formula	space group	theory	result
Cr(110) coating on orthorhombic perovskite-type YAlO₃(100)	-	r2SCAN+rVV10 with HSE06 band edges	electron Schottky barrier 2.55 eV
Sr₂PtAu₃	Pmm2, orthorhombic	DFT (r2SCAN)	average Bader volume of Sr 18.6 Å³; average Bader volume of Pt 28.0 Å³; average Bader volume of Au 28.4 Å³